Computed values

- MgBrAt (space group C2/m): HSE06+D3 volume of the unit cell 395.4 Å³, number of formula units Z 4, volume per atom 32.95 Å³